Computed values

Q: What does r²SCAN+rVV10 give for Zr3SSeTe4 (#156) (+2% biaxial strain parallel to (0001))?
A: The lowest zone-centre optic mode frequency (negative when imaginary) is 18.75 1/cm.

Q: What does MACE-MPA-0 (machine-learned potential) give for LaLuScCd3 (#139) (fixed LaLuScAg3 cell)?
A: The lowest zone-centre optic mode frequency (negative when imaginary) is 15.68 1/cm.

Q: What does r²SCAN give for PtPdIn (C2/m) (+3.6% shear strain between [010] and [001])?
A: The lowest zone-centre optic mode frequency (negative when imaginary) is 68.70 1/cm.

Q: What does GGA-PBEsol give for Sn2Ge3S2Se3 (#160) (under uniaxial strain of -1.5% in the [0001] direction) (remark: doubtful: it relaxed to a cell whose proportions differ from the given one's by over 8%)?
A: The lowest zone-centre optic mode frequency (negative when imaginary) is -38.57 1/cm.

Task: estimate the GGA-PBEsol result for In5N4As (#119).
Answer: lowest zone-centre optic mode frequency (negative when imaginary) 41.88 1/cm

Q: What does GGA-PBEsol give for InScGe2O7 (#5) (fixed YScGe2O7 cell)?
A: The lowest zone-centre optic mode frequency (negative when imaginary) is 61.36 1/cm, the direction-averaged optical dielectric constant is 4.001 and the mean long-wavelength refractive index is 2.000.

Task: estimate the vdW-DF2 result for ordered GaTe0.25S0.75 (#156) (-2.25% biaxial strain parallel to (0001)).
Answer: lowest zone-centre optic mode frequency (negative when imaginary) 13.84 1/cm

Task: estimate the HSE06 result for Ga2GeS (#166).
Answer: lowest zone-centre optic mode frequency (negative when imaginary) 54.67 1/cm

Task: estimate the HSE06 result for K3TaSe3S (#8).
Answer: lowest zone-centre optic mode frequency (negative when imaginary) 43.78 1/cm

Task: estimate the PET-OMat-S+D3(BJ) (machine-learned potential) result for 3R-WS2 (R3m) (+3.6% shear strain between [11-20] and [1-100]).
Answer: lowest zone-centre optic mode frequency (negative when imaginary) 290.1 1/cm

Task: estimate the PET-MAD-S 1.6 (machine-learned potential) result for Sr4Au3Sb (I4/mmm).
Answer: lowest zone-centre optic mode frequency (negative when imaginary) 42.24 1/cm

Q: What does r²SCAN give for Hf4N (#221)?
A: The lowest zone-centre optic mode frequency (negative when imaginary) is 106.8 1/cm.

Task: estimate the GGA-PBEsol result for Au2InGaTe4 (#121).
Answer: lowest zone-centre optic mode frequency (negative when imaginary) 20.15 1/cm

Q: What does SevenNet-l3i5 (machine-learned potential) give for MgAs2O6 (#162) (under uniaxial strain of -1.6% in the [11-20] direction)?
A: The lowest zone-centre optic mode frequency (negative when imaginary) is 168.9 1/cm.

Task: estimate the HSE12 result for CaFePtSi2 (#119).
Answer: lowest zone-centre optic mode frequency (negative when imaginary) 174.8 1/cm

Q: What does r²SCAN+D3(BJ) give for 2H-TaS2 (#194) (under uniaxial strain of +3% in the [1-100] direction)?
A: The lowest zone-centre optic mode frequency (negative when imaginary) is 24.89 1/cm.

Q: What does WC give for Rb4SSe (P4/mmm)?
A: The lowest zone-centre optic mode frequency (negative when imaginary) is 47.38 1/cm.

Q: What does N12 give for WCu3 (#221) (fixed WRu3 cell) (remark: doubtful)?
A: The lowest zone-centre optic mode frequency (negative when imaginary) is 51.27 1/cm.

Task: estimate the SevenNet-l3i5+D3(BJ) (machine-learned potential) result for gamma-GaSe (#160) (under uniaxial strain of +2% in the [1-100] direction).
Answer: lowest zone-centre optic mode frequency (negative when imaginary) 45.67 1/cm

Task: estimate the r²SCAN+D4 result for AuS2I (C2221).
Answer: lowest zone-centre optic mode frequency (negative when imaginary) 26.45 1/cm

Task: estimate the HSE06 result for L21 ZrRu2Sn (-0.5% biaxial strain parallel to (001)).
Answer: lowest zone-centre optic mode frequency (negative when imaginary) 190.8 1/cm

Q: What does r²SCAN give for ilmenite-type CdSnO3?
A: The lowest zone-centre optic mode frequency (negative when imaginary) is 108.7 1/cm, the direction-averaged optical dielectric constant is 4.330 and the mean long-wavelength refractive index is 2.081.

Q: What does HSE06 give for TaNbCo3Ag (#160) (fixed TaNbCo3Cu cell)?
A: The lowest zone-centre optic mode frequency (negative when imaginary) is -95.89 1/cm.

Q: What does PET-OMat-S (machine-learned potential) give for Pb2MgZnSe4 (Pm)?
A: The lowest zone-centre optic mode frequency (negative when imaginary) is 21.52 1/cm.

Task: estimate the GGA-PBEsol result for BaHfP2O8 (C2/m).
Answer: lowest zone-centre optic mode frequency (negative when imaginary) 27.91 1/cm

Task: estimate the r²SCAN result for NiAu2Ga (Pmmm).
Answer: lowest zone-centre optic mode frequency (negative when imaginary) 39.49 1/cm

Task: estimate the MEAM (force field) result for CoCu5 (#123) (under uniaxial strain of +2.25% in the [001] direction, other dimensions fixed).
Answer: lowest zone-centre optic mode frequency (negative when imaginary) 74.78 1/cm

Task: estimate the r²SCAN result for NaLiTeO4 (I-4) (+2.4% uniaxial strain along [110], other dimensions held).
Answer: lowest zone-centre optic mode frequency (negative when imaginary) 140.6 1/cm

Task: estimate the r²SCAN result for HfScAu8Zn2 (#2) (at a pressure of 4.5 GPa).
Answer: lowest zone-centre optic mode frequency (negative when imaginary) 42.90 1/cm

Task: estimate the HSE06 result for MgTiCuZn (#216) (at a pressure of 20 GPa).
Answer: lowest zone-centre optic mode frequency (negative when imaginary) 169.7 1/cm

Task: estimate the rVV10 result for ordered W0.5Mo0.5Te2 (#160).
Answer: lowest zone-centre optic mode frequency (negative when imaginary) 20.31 1/cm

Q: What does GGA-PBEsol give for Ag2Au (I4/mmm) (+2% biaxial strain in the (001) plane)?
A: The lowest zone-centre optic mode frequency (negative when imaginary) is 91.86 1/cm.